DFT results

Compound & Space group & Theory & Result \\
\hline
Ba3Fe2PtO9 & P6_3mc, No. 186 & DFT-r2SCAN & unit cell volume (30 atoms) 394.2 Å³ \\
SrO & P63/mmc & DFT-r2SCAN & unit cell volume 274.1 Å³; number of formula units Z 8 \\
TiPdGe & P63/mmc & DFT-r2SCAN & unit cell volume (6 atoms) 91.59 Å³ \\
K3ScV2O8 & P-3m1, No. 164 & DFT-r2SCAN & unit cell volume (Z = 1) 212.8 Å³ \\
TiW & Cmmm, No. 65 & SCAN & unit cell volume 62.55 Å³; number of atoms in the cell 4; volume per atom 15.64 Å³ \\
Sc3RhSi3 & C2/m, No. 12 & DFT-r2SCAN & unit cell volume 485.8 Å³; number of atoms in the cell 28; volume per atom 17.35 Å³ \\
ZrO2 & C2/m, No. 12 & DFT-HSE06 & unit cell volume (24 atoms) 353.3 Å³ \\
delafossite CuGaO2 & - & DFT-r2SCAN & unit cell volume (hexagonal axes) 130.6 Å³; number of atoms in the cell 12; volume per atom 10.89 Å³ \\